First-principles data

We ran r2SCAN on a self-trapped electron polaron in Bi3LuO6 (R-3) and found that its polaron self-trapping energy is 0.48 eV, its energy level below the conduction band minimum is 1.93 eV, its lattice distortion energy is 1.45 eV and its activation energy for hopping is 0.32 eV. We ran r2SCAN on Al10Rh2Sr (Cmcm) and found that its unscreened free-carrier plasma energy ħω_p is 2.81 eV, its lowest unscreened intraband plasma energy over electric-field directions is 2.65 eV, its ħω of the lowest plasmon is 16.18 eV, its solar absorptance αs (opaque) is 38 %, its daylight transmission at 10 nm thickness is 13 % and its width of the photon-energy range with hyperbolic dispersion is 0.00 eV. We ran r2SCAN on FeMgPt6 (P4/mmm) and found that its G is 90 GPa and its Young's modulus is 238 GPa. When ScMgAl (P63/mmc) is calculated with r2SCAN (remark: metallic, and in good metals electrons carry most of the heat), the ratio of bulk modulus to shear modulus is 1.28, the longitudinal sound velocity vL is 7.25 km/s, the transverse sound velocity is 4.48 km/s, the Debye-averaged speed of sound is 4.94 km/s, the TD is 538 K and the minimum lattice thermal conductivity is 1.2 W/(m K). When Au3Hf3Ir2 (P-62m) is calculated with r2SCAN, the ε2^inter(3 eV) is 14 and the ε2^inter(5 eV) is 10. When LaPd4Ga6 (P-6m2) is calculated with r2SCAN, the ε2^inter(0.5 eV) is 97, the ε2^inter(0.75 eV) is 75, the ε2^inter(1 eV) is 47, the ε2^inter(1.25 eV) is 35, the ε2^inter(1.5 eV) is 26 and the ε2^inter(2 eV) is 15. We ran r2SCAN on AlGeO6Pa (P-31c) and found that its density of states effective mass for electrons is 24 m_0, its effective density of states in the conduction band at room temperature is 3e+21 cm⁻³, its ΔE to next CB is 0.00 eV, its mh* is 1.9 m_0, its density of states effective mass of holes is 7.3 m_0 and its valence band effective density of states Nv at room temperature is 4.9e+20 cm⁻³. We ran HSE06 on mobile holes (h⁺) in AgPrSn (P6_3mc) and found that its Seebeck coefficient (1e+18 cm⁻³ doping, 600 K) is -25 μV/K, its Seebeck coefficient (1e+19 cm⁻³ doping, 600 K) is -24 μV/K, its Seebeck coefficient (1e+20 cm⁻³ doping, 600 K) is -19 μV/K and its Seebeck coefficient (1e+21 cm⁻³ doping, 600 K) is 26 μV/K. We ran r2SCAN on Ga3MgNi2 (Cmcm) and found that its ε2^inter(0.5 eV) is 99, its ε2^inter(0.75 eV) is 43, its ε2^inter(1 eV) is 20, its ε2^inter(1.25 eV) is 18, its ε2^inter(1.5 eV) is 17 and its ε2^inter(2 eV) is 13. When SnPt3S8 (C2/m) (+1.2% biaxial strain in the (100) plane) is calculated with HSE06, the calculated direct gap Eg,dir is 1.735 eV. When amorphous Al26Ti8Te66 oxide is calculated with r2SCAN+rVV10 (remark: a learned potential made the glass), the dens. is 4.759 g/cm3, the Young's modulus is 55.387 GPa, the cation coordination number (mean) is 4.124, the mean bond length is 1.897 Å and the energy of formation from the elements is -1.751 eV/atom. When Mg6ZnO7 (Immm) is calculated with PBEsol, the static relative permittivity is 11.5. We ran r2SCAN on Ga2La8Pt (C2/m) and found that its ε2^inter(3 eV) is 10 and its ε2^inter(5 eV) is 5.6. When BaGeS2 (P21/c) is calculated with r2SCAN+rVV10, the crystallographic density Dx is 4.25 g/cm3. When Ca6Bi2AsP (P21/c) (at 300 K) is calculated with r2SCAN+rVV10, the phonon thermal conductivity along the a axis is 0.83 W/(m K), the lattice thermal conductivity κl in the b direction is 0.89 W/(m K) and the c-axis lattice thermal conductivity is 0.92 W/(m K). We ran r2SCAN + spin-orbit coupling on mobile holes (h⁺) in trigonal Te (P3_121) (remark: The undoped crystal's own electrons and holes change the coefficient by 10 μV/K or more up to 10¹⁸ per cm³ at 300 K, up to 10¹⁹ at 600 K and up to 10²⁰ at 900 K, and the second set's often at heavier doping and lower temperature too. Those values hang on the gap, and on giving electrons and holes the same relaxation time. r2SCAN usually makes a gap too narrow. HSE06 gives these bands a gap of 0.37 eV) and found that its Seebeck coefficient (1e+18 cm⁻³ doping, 600 K) is 71 μV/K, its Seebeck coefficient (1e+19 cm⁻³ doping, 600 K) is 292 μV/K, its Seebeck coefficient (1e+20 cm⁻³ doping, 600 K) is 202 μV/K and its Seebeck coefficient (1e+21 cm⁻³ doping, 600 K) is 85 μV/K. When Pd4AgGa (Cmmm) is calculated with r2SCAN, the average imaginary part of the interband relative permittivity (800–2500 nm) is 32. When TaICl3 (Immm) is calculated with r2SCAN+rVV10, the ΔE_hull is 17 meV per atom, the atomization energy per atom is 4.10 eV/atom, the crystallographic density Dx is 4.92 g/cm3 and the formation energy per atom including spin-orbit coupling is -1.350 eV/atom. When AgBaGdS3 (Cmcm) is calculated with r2SCAN+rVV10, the volume per atom is 24.3 Å3/atom. We ran r2SCAN+rVV10 on AsIn2O6P (R3m) (remark: doubtful: it includes the strain energy of another functional's geometry) and found that its enthalpy of formation is -1.69 eV/atom. We ran HSE06 on Ag7NbS6 (P1) and found that its calculated E_gap is 1.74 eV. We ran r2SCAN with HSE06 band edges on H_{i} in N3ScW (R3c) (at the defect's most favorable μ limit) and found that its ΔHf (EF = E_VBM + Eg/2) is 0.07 eV. When scheelite-type BaO4W(001) surface (I4_1/a) (9.4 Å thick film) is calculated with HSE06@PBE, the CBM depth below vacuum is 1.80 eV. When CInTaTi (P-6m2) is calculated with PBEsol+DMFT, the calculated E_gap is 0.00 eV. When GeLaO6ScSr(11-20) surface (R3) is calculated with r2SCAN, the γ_surf is 1.28 J m⁻². When Au2Bi3 (P6_3/mmc) is calculated with r2SCAN+rVV10, the B0 is 81 GPa. We ran r2SCAN+D3 on Ge27As15Se31.3Te26.7 glass (remark: a learned potential made the glass) and found that its form. energy is -0.040 eV/atom. When HfTa4Nb5 (P4/mmm) is calculated with r2SCAN, the enthalpy of formation is 0.03 eV/atom. We ran r2SCAN on CdO4PRb (P2_1/m) and found that its principal component of the electric field gradient at the phosphorus site is 1.20 ×10²¹ V/m² and its quadrupole asymmetry parameter for phosphorus is 0.42. We ran r2SCAN on TiPdGe (P63mc) and found that its net magnetization is 0.00 μB/atom. When RbS5Sr2U (Immm) is calculated with r2SCAN+rVV10, the mean atoms-in-molecules (AIM) charge on Rb is 0.85 e, the mean atoms-in-molecules (AIM) charge on Sr is 1.56 e, the mean atoms-in-molecules (AIM) charge on U is 2.14 e and the mean atoms-in-molecules (AIM) charge on S is -1.22 e. We ran r2SCAN + spin-orbit coupling on mobile holes (h⁺) in Ba2InS5Sc (Cmc2_1) and found that its maximum S²σ/τ at room temperature is 6.5 ×10¹⁰ W/(m K² s), its maximum S²σ/τ at 600 K is 16 ×10¹⁰ W/(m K² s) and its maximum S²σ/τ at 900 K is 24 ×10¹⁰ W/(m K² s).